## SmCoGe (#62)
r2SCAN results
Neel temperature without 4f moments: 320 K
mean field temperature without 4f moments: 428 K
Curie Weiss temperature without 4f moments: -265 K
magnon bandwidth: 291 meV
fastest magnon speed: 76 km/s